Simulation summary

aluminum vanadium tungsten oxide (AlVW$_2$O$_8$) in P2/c (at T = 300 K) was studied in r2SCAN+U, where its lattice thermal conductivity (a) equals 13 W/(m K), its lattice thermal conductivity (b) equals 10 W/(m K) and its lattice thermal conductivity (c) equals 11 W/(m K). Within r²SCAN, Cu$_2$B$_2$Se$_3$S in C2 (at T = 300 K) is found to have a lattice thermal conductivity of 7.0 W/(m K), an isotopically pure lattice thermal conductivity of 7.2 W/(m K), a lattice thermal conductivity in 100 nm grains of 3.3 W/(m K), a lattice thermal diffusivity of 3.3 mm²/s, an isochoric heat capacity of 2.15 MJ/(m³ K) and a heat capacity weighted anharmonic linewidth percent of frequency of 1.7. Within r²SCAN, barium copper indium fluoride (BaCuInF$_7$) in C2/c (at T = 300 K) is found to have a lattice thermal conductivity of 1.6 W/(m K), an isotopically pure lattice thermal conductivity of 1.6 W/(m K), a lattice thermal conductivity in 100 nm grains of 1.4 W/(m K), a lattice thermal diffusivity of 0.64 mm²/s, an isochoric heat capacity of 2.53 MJ/(m³ K) and a heat capacity weighted anharmonic linewidth percent of frequency of 4.3. cesium selenide (Cs$_2$Se$_3$) in Cmc2$_1$ (at T = 300 K) was studied in r2SCAN+rVV10, where its lattice thermal conductivity (a) equals 0.57 W/(m K), its lattice thermal conductivity (b) equals 0.60 W/(m K) and its lattice thermal conductivity (c) equals 0.47 W/(m K). Within r²SCAN, Sc2IrO6 in P42/mnm (at 300 K) is found to have a lattice thermal conductivity of 14 W/(m K), an isotopically pure lattice thermal conductivity of 14 W/(m K), a lattice thermal conductivity in 100 nm grains of 7.6 W/(m K), a lattice thermal diffusivity of 5.0 mm²/s, an isochoric heat capacity of 2.69 MJ/(m³ K) and a heat capacity weighted anharmonic linewidth percent of frequency of 1.6. Within r2SCAN+rVV10, 2H-PbI2 in P-3m1 (at 300 K) is found to have a lattice thermal conductivity of 0.83 W/(m K), an isotopically pure lattice thermal conductivity of 0.83 W/(m K), a lattice thermal conductivity in 100 nm grains of 0.67 W/(m K), a lattice thermal diffusivity of 0.86 mm²/s, an isochoric heat capacity of 0.97 MJ/(m³ K) and a heat capacity weighted anharmonic linewidth percent of frequency of 4.7. SrCaAg2As2 in P-3m1 (at 300 K) was studied in r²SCAN, where its lattice thermal conductivity equals 1.6 W/(m K), its isotopically pure lattice thermal conductivity equals 1.6 W/(m K), its lattice thermal conductivity in 100 nm grains equals 1.3 W/(m K), its lattice thermal diffusivity equals 0.93 mm²/s, its isochoric heat capacity equals 1.70 MJ/(m³ K) and its heat capacity weighted anharmonic linewidth percent of frequency equals 3.5. β-LaSc3(BO3)4 in R32 (at 600 K) was studied in r²SCAN, where its lattice thermal conductivity equals 1.9 W/(m K), its isotopically pure lattice thermal conductivity equals 1.9 W/(m K), its lattice thermal conductivity in 100 nm grains equals 1.8 W/(m K), its lattice thermal diffusivity equals 0.59 mm²/s, its isochoric heat capacity equals 3.16 MJ/(m³ K) and its heat capacity weighted anharmonic linewidth percent of frequency equals 6.6. Within r2SCAN+rVV10, Ba$_6$N$_2$Te$_3$ in R-3c (at T = 300 K) is found to have a lattice thermal conductivity (a) of 0.80 W/(m K), a lattice thermal conductivity (b) of 0.80 W/(m K) and a lattice thermal conductivity (c) of 1.1 W/(m K). OsSbSe in P2$_1$/c (at T = 300 K) was studied in r²SCAN, where its lattice thermal conductivity equals 21 W/(m K), its isotopically pure lattice thermal conductivity equals 22 W/(m K), its lattice thermal conductivity in 100 nm grains equals 10 W/(m K), its lattice thermal diffusivity equals 11 mm²/s, its isochoric heat capacity equals 1.93 MJ/(m³ K) and its heat capacity weighted anharmonic linewidth percent of frequency equals 0.24. Within r²SCAN, palladium phosphide (PdP$_2$) in C2/c (at T = 600 K) is found to have a lattice thermal conductivity of 18 W/(m K), an isotopically pure lattice thermal conductivity of 19 W/(m K), a lattice thermal conductivity in 100 nm grains of 9.5 W/(m K), a lattice thermal diffusivity of 7.9 mm²/s, an isochoric heat capacity of 2.35 MJ/(m³ K) and a heat capacity weighted anharmonic linewidth percent of frequency of 0.86. Zn(IO$_3$)$_2$ in P2$_1$ (at T = 600 K) was studied in r²SCAN, where its lattice thermal conductivity (a) equals 1.2 W/(m K), its lattice thermal conductivity (b) equals 0.75 W/(m K) and its lattice thermal conductivity (c) equals 1.2 W/(m K). magnesium tin sulfide (Mg$_2$SnS$_4$) in Pnma (at T = 300 K) was studied in r²SCAN, where its lattice thermal conductivity (a) equals 1.9 W/(m K), its lattice thermal conductivity (b) equals 2.8 W/(m K) and its lattice thermal conductivity (c) equals 3.5 W/(m K). diopside (CaMgSi2O6) in C2/c (at 600 K) was studied in r²SCAN, where its lattice thermal conductivity (a) equals 3.6 W/(m K), its lattice thermal conductivity (b) equals 3.2 W/(m K) and its lattice thermal conductivity (c) equals 5.8 W/(m K). Within r²SCAN, zinc indium gallium oxide (Zn$_3$InGaO$_6$) in R3m (at T = 300 K) is found to have a lattice thermal conductivity of 23 W/(m K), an isotopically pure lattice thermal conductivity of 24 W/(m K), a lattice thermal conductivity in 100 nm grains of 11 W/(m K), a lattice thermal diffusivity of 8.3 mm²/s, an isochoric heat capacity of 2.78 MJ/(m³ K) and a heat capacity weighted anharmonic linewidth percent of frequency of 1.2. Within r²SCAN, scandium indium iridium oxide (ScInIrO$_6$) in P-31c (at T = 300 K) is found to have a lattice thermal conductivity of 9.6 W/(m K), an isotopically pure lattice thermal conductivity of 9.6 W/(m K), a lattice thermal conductivity in 100 nm grains of 5.5 W/(m K), a lattice thermal diffusivity of 3.6 mm²/s, an isochoric heat capacity of 2.64 MJ/(m³ K) and a heat capacity weighted anharmonic linewidth percent of frequency of 1.4. Within r²SCAN, strontium gallium phosphide (Sr$_3$Ga$_2$P$_4$) in C2/c (at T = 300 K) is found to have a lattice thermal conductivity of 2.3 W/(m K), an isotopically pure lattice thermal conductivity of 2.3 W/(m K), a lattice thermal conductivity in 100 nm grains of 1.5 W/(m K), a lattice thermal diffusivity of 1.5 mm²/s, an isochoric heat capacity of 1.54 MJ/(m³ K) and a heat capacity weighted anharmonic linewidth percent of frequency of 1.7. Within r2SCAN+rVV10, GaSiTe in R-3m (at 600 K) is found to have a lattice thermal conductivity (a) of 15 W/(m K), a lattice thermal conductivity (b) of 15 W/(m K) and a lattice thermal conductivity (c) of 1.1 W/(m K). Ga2Te3 in Cc (at 300 K) was studied in r2SCAN+rVV10, where its lattice thermal conductivity (a) equals 3.5 W/(m K), its lattice thermal conductivity (b) equals 2.6 W/(m K) and its lattice thermal conductivity (c) equals 3.7 W/(m K). As measured, Ga2Te3 (defect zinc-blende, F-43m) has a thermal conductivity of 0.5 W/(m K) (polycrystal, approximate, sintered pellet with in-plane vacancies, nearly temperature independent). As measured, Ga2Te3 (sphalerite, F-43m) has a thermal conductivity of 1.4 W/(m K) (approximate). barium lanthanum sulfide (BaLa$_2$S$_4$) in Pnma (at T = 600 K) was studied in r2SCAN+rVV10, where its lattice thermal conductivity equals 1.1 W/(m K), its isotopically pure lattice thermal conductivity equals 1.1 W/(m K), its lattice thermal conductivity in 100 nm grains equals 0.92 W/(m K), its lattice thermal diffusivity equals 0.73 mm²/s, its isochoric heat capacity equals 1.47 MJ/(m³ K) and its heat capacity weighted anharmonic linewidth percent of frequency equals 4.7. InP4N7 in Pmn21 (at 300 K) was studied in r²SCAN, where its lattice thermal conductivity equals 6.9 W/(m K), its isotopically pure lattice thermal conductivity equals 7.0 W/(m K), its lattice thermal conductivity in 100 nm grains equals 5.8 W/(m K), its lattice thermal diffusivity equals 3.4 mm²/s, its isochoric heat capacity equals 2.02 MJ/(m³ K) and its heat capacity weighted anharmonic linewidth percent of frequency equals 1.0. strontium vanadium nitride (Sr$_2$VN$_3$) in C2/c (at T = 600 K) was studied in r²SCAN, where its lattice thermal conductivity equals 1.2 W/(m K), its isotopically pure lattice thermal conductivity equals 1.2 W/(m K), its lattice thermal conductivity in 100 nm grains equals 1.1 W/(m K), its lattice thermal diffusivity equals 0.49 mm²/s, its isochoric heat capacity equals 2.39 MJ/(m³ K) and its heat capacity weighted anharmonic linewidth percent of frequency equals 7.4. copper chromium hafnium selenide (Cu$_2$Cr$_3$HfSe$_8$) in R-3m (at T = 300 K) was studied in r²SCAN (remark: metallic, and in good metals electrons carry most of the heat; the lattice part leaves out scattering by electrons, so may be too high), where its lattice thermal conductivity (a) equals 5.4 W/(m K), its lattice thermal conductivity (b) equals 5.4 W/(m K) and its lattice thermal conductivity (c) equals 4.5 W/(m K). barium strontium calcium telluride (Ba$_3$Sr$_2$CaTe$_6$) in C2/m (at T = 300 K) was studied in r2SCAN+rVV10, where its lattice thermal conductivity (a) equals 4.8 W/(m K), its lattice thermal conductivity (b) equals 4.8 W/(m K) and its lattice thermal conductivity (c) equals 4.5 W/(m K).